Computed values

Q: What does r2SCAN give for RbAg3Cd(CN)6 (P312)?
A: The net magnetic moment per formula unit is 0.00 μB.

Task: estimate the r2SCAN result for Mn3RhSe6 (manganese rhodium selenide) (R3).
Answer: magnetic moment per formula unit 12.0 μB

Task: estimate the PBE+U result for GdFe6Ge6 (gadolinium iron germanide) (Cmcm) (remark: another spin order may be lower).
Answer: total magnetic moment per formula unit 4.48 μB

Task: estimate the r2SCAN+rVV10 result for the Hf-Mo-In compound Hf2MoIn (Fm-3m).
Answer: magnetic moment per formula unit 0.00 μB

Q: What does PBEsol give for LiAlFe4Se8 (lithium aluminum iron selenide) (F-43m) (remark: another spin order may be lower)?
A: The magnetic moment per formula unit is 4.01 μB.

Task: estimate the r2SCAN result for YAlSi2 (yttrium aluminum silicide) (P-3m1).
Answer: magnetic moment per formula unit 0.00 μB

Task: estimate the r2SCAN result for Nb3Ni2Si (niobium nickel silicide) (Imma).
Answer: total magnetic moment per formula unit 0.00 μB

Task: estimate the WC result for the Ti-Nb-Co-Ag compound TiNb2Co4Ag (C2/m) (remark: another spin order may be lower).
Answer: net moment 2.09 μB/formula unit

Q: What does r2SCAN give for ThUO4 (I4/mcm) (remark: the magnetic order is undecided)?
A: The net moment is 2.00 μB/formula unit.

Q: What does r2SCAN give for SrMn2O4 (strontium manganese oxide) (P2_1/m)?
A: The total spin moment is 0.00 μB per formula unit.

Task: estimate the r2SCAN+U result for SrMnGa2O6 (C2/c) (remark: the magnetic order is undecided).
Answer: total spin moment 3.0 μB per formula unit

Q: What does SCAN0 give for Mn2CdHgS3Se (Pm) (remark: not the ground state)?
A: The total magnetic moment is 10.0 μB per formula unit.

Task: estimate the r2SCAN result for DyZnSn (P63/mmc) (remark: 4f moments left out).
Answer: net moment per formula unit 0.00 μB

Task: estimate the MS2 result for the Mn-Al-Pb-Sn compound Mn2Al2PbSn (P4mm) (remark: another spin order may be lower).
Answer: net magnetic moment 3.44 μB/formula unit

Q: What does r2SCAN give for beta-aluminium trifluoride?
A: The total spin moment per formula unit is 0.00 μB.

Q: What does LAK give for VPtS4 (vanadium platinum sulfide) (P2/m) (remark: another spin order may be lower)?
A: The magnetic moment is 1.05 μB per formula unit.